Calculated properties

- Co5Pd (P-3m1), (10-10) surface, 8.8 Å film: DFT-r2SCAN work function φ 4.6 eV
- cubic Fe₂CrV (F4̄3m, cubic), (110) face, 4.0 Å film: DFT-r2SCAN (remark: doubtful) work function φ 4.7 eV
- tetragonal Ti₄N₅ (I4/m, tetragonal), (110) face, Ti termination above N: DFT-r2SCAN work function φ 2.9 eV
- tetragonal Ir₃Zr₂Mg (P4/mmm, tetragonal), (101) face, 12.4 Å film: r2SCAN+SOC work function φ 3.6 eV
- orthorhombic WV (Cmmm, orthorhombic), (101) face: DFT-r2SCAN work function φ 4.2 eV
- MgCoGe (P4/nmm), (001) surface, ending in Mg over Ge: DFT-r2SCAN work function φ 3.3 eV
- NdMgGa2 (I41/amd), (116) surface: DFT-r2SCAN work function φ 3.9 eV
- tetragonal CuPrSb₂ (P4/nmm, tetragonal), (101) face, Sb termination above CuSb: DFT-r2SCAN work function φ 4.4 eV
- In3Se2 (Fdd2), (010) surface, ending in In over Se: r2SCAN+rVV10 work function φ 4.7 eV
- BaPd2Sb2 (I4/mmm), (105) surface: r2SCAN+rVV10 work function φ 3.3 eV
- cubic Ga₁₂PtTb₄ (Im3̄m, cubic), (100) face, Ga termination above Tb₄Ga₂: DFT-r2SCAN work function φ 3.5 eV
- tetragonal Bi₂Sc₂BaS (P4/mmm, tetragonal), (101) face, half a plane of ScS termination above Bi: r2SCAN+rVV10 work function φ 3.6 eV
- Y4GaCBi (Cmcm), (001) surface, ending in 2 Y over Y2GaCBi: DFT-r2SCAN work function φ 3.0 eV
- Sr5Ge3 (I4/mcm), (101) surface, ending in Sr over Ge, Sr, Ge, Sr and Ge: DFT-r2SCAN work function φ 3.0 eV
- rhombohedral Fe₉Si (R3̄m, rhombohedral), (112̄0) face: DFT-r2SCAN work function φ 4.8 eV
- MgPd4Cu3 (P4/mmm), (101) surface, ending in MgCu over 2 Pd: DFT-r2SCAN work function φ 3.8 eV
- Pr2MgSb4 (P-4m2), (112) surface: r2SCAN+rVV10 work function φ 4.4 eV
- tetragonal Cr₂SbO₆ (P4₂/mnm, tetragonal), (100) face: DFT-r2SCAN work function φ 6.7 eV
- cubic Laves phase Ir₂Y, (110) face, Ir termination above YIr: DFT-r2SCAN work function φ 4.4 eV
- orthorhombic Sc₄YO (Cmcm, orthorhombic), (021) face: r2SCAN+rVV10 work function φ 3.1 eV
- tetragonal GaRh₂BaAs (I4mm, tetragonal), (100) face, 8.4 Å film: DFT-r2SCAN work function φ 3.8 eV
- monoclinic In₃Te₂Se₂ (C2/m, monoclinic), (201) face: r2SCAN+rVV10 work function φ 4.5 eV
- orthorhombic Ir₂Fe (Cmcm, orthorhombic), (001) face, Ir2Fe termination above Ir2Fe: DFT-r2SCAN work function φ 5.3 eV
- hexagonal GaNi₃Nb₂ (P6₃/mmc, hexagonal), (101̄0) face: DFT-r2SCAN work function φ 4.7 eV
- orthorhombic IrCa₂O₄ (Cmmm, orthorhombic), (010) face, O termination above 2 Ca: DFT-r2SCAN work function φ 3.2 eV
- Sr2Pd2Pt (Immm), (013) surface: DFT-r2SCAN work function φ 3.0 eV
- monoclinic SnHgCu₂TeS₃ (Cm, monoclinic), (201̄) face, Cu₂TeS termination above Sn: DFT-r2SCAN work function φ 5.4 eV
- Ta3Al2C (P4132), (100) surface, ending in TaC over Al: DFT-r2SCAN work function φ 4.2 eV
- monoclinic Zn₂Ba₃P₄ (C2/m, monoclinic), (100) face, P termination above Zn: r2SCAN+rVV10 work function φ 4.2 eV
- trigonal AgPd₂Ba₆ (P3̄1m, trigonal), (0001) face, 3 Ba termination above 2 Pd: DFT-r2SCAN work function φ 2.4 eV
- orthorhombic MnVP (Pnma, orthorhombic), (101) face: DFT-r2SCAN work function φ 4.4 eV
- orthorhombic InCo₂Ho (Pmma, orthorhombic), (001) face, In termination above Ho: DFT-r2SCAN work function φ 4.1 eV